{"formula": "intermetallic VPd₅Cu₂", "sg": "Pbam", "xc": "DFT-r2SCAN", "abs(CQ) for Cu [MHz]": 7.83, "highest Cu NQR frequency [MHz]": 3.92}
{"formula": "ScTiCu4ZnGa", "sg": "P4/mmm", "xc": "DFT-r2SCAN", "abs(CQ) for Ga [MHz]": 1.63, "highest Ga NQR frequency [MHz]": 0.815}
{"formula": "LiLa₂MnSe₅ (lithium lanthanum manganese selenide)", "sg": "Cmc2₁", "xc": "DFT-r2SCAN", "abs(CQ) for Mn [MHz]": 18.9, "highest Mn NQR frequency [MHz]": 5.56}
{"formula": "NaBa₄Al₂B₈O₁₈Br₃", "sg": "P4₂nm", "xc": "DFT-r2SCAN", "abs(CQ) for Ba [MHz]": 49.7, "highest Ba NQR frequency [MHz]": 28.5, "principal component of the electric field gradient at the aluminum site [×10²¹ V/m²]": -0.50, "quadrupole asymmetry parameter for aluminum": 0.02, "abs(CQ) for Al [MHz]": 1.79, "highest Al NQR frequency [MHz]": 0.537}